DFT results

With DFT (r2SCAN), we obtain for the neutral point defect V_Ir in Ge₂Ir [No. 225] (cell size N_atoms = 24) a mean outward shift of the defect site's first shell of neighbours of -0.010 Å and a largest shift of a host atom of 0.430 Å.
Calculations on the neutral point defect V_Se (site 6 of 6) in Hf₃S₂Se₆Zr [No. 156] (cell size N_atoms = 36) with r²SCAN+D3(BJ) yield a mean outward shift of the defect site's first shell of neighbours of 0.305 Å and a largest shift of a host atom of 0.328 Å.
With DFT-PBEsol, we obtain for a neutral O vacancy (site 1 of 3) in BaSrAl4O8 [Imm2] (28-atom cell) a mean outward shift of the defect site's first shell of neighbours of -0.129 Å and a largest shift of a host atom of 0.225 Å.
Calculations on a neutral Al-on-Co antisite in RuCoAl [F-43m] (24-atom cell) with DFT (r2SCAN) yield a mean outward shift of the defect site's first shell of neighbours of 0.073 Å and a largest shift of a host atom of 0.073 Å.
Calculations on the neutral point defect V_F in F₆GaNb [No. 148] (cell size N_atoms = 32) with DFT-PBEsol yield a mean outward shift of the defect site's first shell of neighbours of 0.971 Å and a largest shift of a host atom of 1.949 Å.